First-principles data

Compound, Space group, Method, Colour CIELAB (L*), Colour CIELAB (a*), Colour CIELAB (b*), Colour CIELAB (C*)
Co7Pt, "Fm-3m, cubic", r2SCAN, 83, 1, 1, 2